trigonal manganese scandium rhenium oxide MnScReO7 (space group P-3) was studied in r2SCAN+U+rVV10 (remark: the magnetic order is undecided), where its total magnetization per formula unit equals 3.0 μB. zinc silicate-III was studied in r2SCAN, where its total magnetization per formula unit equals 0.00 μB. Within r2SCAN, trigonal Hf3C2Sb2 (space group P-3m1) is found to have a total magnetization per formula unit of 0.00 μB. Within PBEsol, CoNi (space group Pm-3m) is found to have a total magnetization per formula unit of 2.27 μB. orthorhombic lanthanum aluminum tungsten nitride La2AlWN5 (space group Ima2) was studied in r2SCAN, where its total magnetization per formula unit equals 0.00 μB. tetragonal chromium silicide Cr5Si3 (space group I4/mcm) was studied in r2SCAN, where its total magnetization per formula unit equals 0.00 μB. FePdMn2N (space group P4/mmm) was studied in PBEsol+SOC (remark: another spin order may be lower), where its total magnetization per formula unit equals 7.91 μB. VAu3 (space group I4/mmm) was studied in r2SCAN+rVV10 (remark: not the ground state), where its total magnetization per formula unit equals 2.59 μB. orthorhombic Bi2PtO2S2 (space group Immm) was studied in HSE06, where its total magnetization per formula unit equals 0.00 μB. tetragonal Pt-Ni compound PtNi2 (space group I4/mmm) was studied in PBEsol, where its total magnetization per formula unit equals 1.59 μB. hexagonal neodymium nickel boride Nd3Ni13B2 (space group P6/mmm) was studied in PBE0 (remark: 4f moments left out), where its total magnetization per formula unit equals 0.15 μB. Within r2SCAN, monoclinic lithium calcium iridium oxide LiCa2IrO6 (space group P21/c) is found to have a total magnetization per formula unit of 2.0 μB. rhombohedral sodium osmium fluoride NaOsF6 (space group R-3) was studied in r2SCAN+SOC (remark: other calculations of this phase find no net moment), where its total magnetization per formula unit equals 2.92 μB. monoclinic ScGeNbO6 (space group P21/c) was studied in r2SCAN, where its total magnetization per formula unit equals 0.00 μB. Fe4CoPd2Ni (space group P4/mmm) was studied in AM05 (remark: another spin order may be lower), where its total magnetization per formula unit equals 13.44 μB. monoclinic niobium vanadium oxide NbV3O8 (space group Cm) was studied in r2SCAN+U, where its total magnetization per formula unit equals 4.00 μB. orthorhombic chromium tin tantalum oxide CrSn2TaO8 (space group Immm) was studied in PBEsol (remark: another spin order may be lower), where its total magnetization per formula unit equals 3.0 μB. Within vdW-DF3-opt2, rhombohedral yttrium(III) telluride (Y2Te3) (space group R-3m) is found to have a total magnetization per formula unit of 0.00 μB. Within LDA, Co2Ni2SiGe (space group P3m1) is found to have a total magnetization per formula unit of 0.00 μB. Within r2SCAN, cubic iron cobalt rhodium silicide FeCoRhSi (space group F-43m) is found to have a total magnetization per formula unit of 5.6 μB. Within r2SCAN, cubic barium gold oxide BaAu6O4 (space group Fm-3m) is found to have a total magnetization per formula unit of 0.00 μB. Within r2SCAN+rVV10, tetragonal Na5Nd4Ge4O16F (space group I-4) (remark: 4f moments left out) is found to have a total magnetization per formula unit of 0.00 μB. orthorhombic calcium zinc gallium oxide CaZnGa2O5 (space group Cmcm) was studied in r2SCAN, where its total magnetization per formula unit equals 0.00 μB. Within PBEsol, hexagonal Cr-Sn compound CrSn2 (space group P6222) (remark: another spin order may be lower) is found to have a total magnetization per formula unit of 2.42 μB.